Computed values

r2SCAN+rVV10 predicts that KCu8Se8 (Cmmm) has a unit cell volume (Z = 2) of 712.0 Å³.

r2SCAN meta-GGA predicts that Fe3Co3Ni (R3m) has a unit cell volume (hexagonal axes) of 236.6 Å³ and a number of formula units Z of 3.

revTPSS predicts that Ti2Ir3Ga (P4/mmm) has a unit cell volume of 86.61 Å³ and a number of formula units Z of 1.

DFT-LDA predicts that dolomite (CaMgC2O6) has a unit cell volume (hexagonal axes) of 310.5 Å³ and a number of atoms in the cell of 30.